Computed values

## Zr2MoIr [Fm-3m]
r2SCAN meta-GGA results
number of 4d electrons per zirconium atom in filled states: 3.0
zirconium 4d band centre (filled states only, Fermi level at zero): -2.15 eV
number of 4d electrons per molybdenum atom in filled states: 5.5
molybdenum 4d band centre (filled states only, Fermi level at zero): -1.25 eV
number of 5d electrons per iridium atom in filled states: 7.9
iridium 5d band centre (filled states only, Fermi level at zero): -3.06 eV

## Cu14AuGe [Amm2]
r2SCAN meta-GGA results
plasma energy ħω_p: 6.11 eV
√⟨v_F²⟩: 7.47 ×10⁵ m/s
ρλ: 10.6 ×10⁻¹⁶ Ω m²
minimum unscreened plasma frequency: 5.96 eV
ω_p,max: 6.24 eV
ρ × λ (best axis): 10.3 ×10⁻¹⁶ Ω m²

## beta-AgI [P63mc]
PBE0 results
unit cell dimension a: 4.681 Å
c-axis lattice parameter: 7.637 Å
expt.: a = 4.596, c = 7.5 Å (iodargyrite, zincite type, 298 K, X-ray diffraction)

## ordered Mg0.5Zn0.5Te [Pmn2_1]
r2SCAN+rVV10 results
G: 17.7 GPa
modulus of elasticity: 47.0 GPa
Poisson's ratio σ: 0.32
crystal density: 4.67 g/cc
bulk modulus −V(∂P/∂V): 44.6 GPa
universal anisotropy index (5G_V/G_R + K_V/K_R − 6): 0.83

## InAs(110) (F-43m)/Te2O5(001) (P2_1)
r2SCAN+rVV10 results
interfacial work of separation: 0.87 J/m2
shortest nearest-neighbour distance across the interface: 1.90 Å
interfacial dipole energy: -0.61 eV

## La3Co3Zn [Cmcm]
r2SCAN meta-GGA results
net magnetization: 0.0 μB/atom

## AuGaS2 [R-3m], at 300 K
r2SCAN meta-GGA results
ω at 50% κ_ph accumulation: 42 cm^-1
ω at 90% κ_ph accumulation: 134 cm^-1

## V4MoAl [P4/mmm], at 4 GPa
MACE-MPA-0 (machine-learned potential) results
remark: without LO-TO splitting
top zone-centre optical mode: 350 cm^-1

## Mo2Co [I4/mcm]
r2SCAN meta-GGA results
unscreened free-electron (Drude) plasma energy: 3.56 eV
smallest principal Drude plasma energy ħω_p: 3.38 eV
lowest plasmon frequency: 10.33 eV
percentage of solar radiation absorbed by an opaque slab: 37 %
T_vis of a 10 nm film: 12 %
hyperbolic bandwidth: 0.00 eV

## YCrS3 [Pnma]
r2SCAN meta-GGA results
average QTAIM atomic volume of Y: 14.0 Å^3
average QTAIM atomic volume of Cr: 9.7 Å^3
average QTAIM atomic volume of S: 23.9 Å^3

## Ba2MnTaO6 [Pnma]
r2SCAN+U results
bulk modulus K: 142 GPa

## Sr2Rh3Sn5 [Ibam]
r2SCAN meta-GGA results
electric field gradient V_zz at Sr: 1.53 ×10²¹ V/m²
η of the EFG at Sr: 0.30
magnitude of C_Q(Sr): 11.3 MHz
position of the highest-frequency peak in the strontium NQR spectrum: 1.87 MHz